DFT results

Calculations on Ga2PAs (space group Cm) with r2SCAN+rVV10 yield a cell volume of 509.9 Å³ and a number of atoms in the cell of 24.
Calculations on Mo4VRu (space group P4/mmm) with PBEsol yield a volume of the unit cell (6 atoms) of 87.94 Å³ and a volume per atom of 14.66 Å³.